| Crystal | Space group | Case | Method | Calculated height of the onset of absorption above the band gap [eV] | Spread of the onset of absorption between polarisations [eV] | Absorption coefficient at 589 nm [per μm] | Limiting solar efficiency of a film 500 nm thick [%] | Refractive index at 589 nm | Birefringence at 589 nm |
|---|---|---|---|---|---|---|---|---|---|
| Li2TiSiO5 | P4/nmm | gap: HSE06, wavelength: 589, thickness: 500 | an independent-particle absorption spectrum (r2SCAN, shifted to HSE06's gap) | 0.51 | 0.54 | 0.00 | 0.0 | 1.83 | 0.090 |